Computed values

[r2SCAN] MgZn3Se4 in Cm: computed smallest direct gap = 2.104 eV
[r2SCAN] MoNi4Pt3 in I4/mmm: shear modulus = 93.3 GPa, Young's modulus = 248 GPa, Poisson ratio = 0.33, density = 14.7 g/cm³, hydrostatic bulk modulus = 241 GPa, universal anisotropy index = 0.86
[r2SCAN] MgInGe in P-62m: interband ε2 (0.5 eV) = 59, interband ε2 (0.75 eV) = 48, interband ε2 (1 eV) = 36, interband ε2 (1.25 eV) = 36, interband ε2 (1.5 eV) = 46, interband ε2 (2 eV) = 44
[r2SCAN] a-Si0.61Y0.39O1.8 (remark: a learned potential made the glass): computed gap with tail states = 4.768 eV
[r2SCAN+rVV10] Ca2Sb in I4/mmm: formation energy = -1.07 eV/atom
[r2SCAN+rVV10] cubic MgAu(111) on top of tetragonal BaWO4(001) (remark: this method failed a lab check: work of separation): work of separation = 0.933 J/m²
[r2SCAN+rVV10] Cs2CeGdS4 in P-3m1: formation energy = -2.13 eV/atom
[r2SCAN with spin–orbit coupling] KCdCl3 in Pnma, electrons: highest power factor over relaxation time (300 K) = 2.7 ×10¹⁰ W/(m K² s), highest power factor over relaxation time (600 K) = 7.4 ×10¹⁰ W/(m K² s), highest power factor over relaxation time (900 K) = 12 ×10¹⁰ W/(m K² s)
[r2SCAN+rVV10] Ag2SnSiTe4 in Fmm2: computed band gap = 0.47 eV
[WC] CaCu4Zn2(101) surface in I4/mmm, 3.9 Å film (remark: doubtful): work function = 4.04 eV
[HSE06] GaN, pair made of Li replacing Ga and Li replacing Ga: binding energy (positive if they attract) (Fermi level at mid-gap) = -0.74 eV
[r2SCAN+U ΔSCF, scaled to measurement] Ca10(CO3)(PO4)6 in P1: estimated energy of Ce³⁺'s lowest 4f-5d absorption = 3.70 eV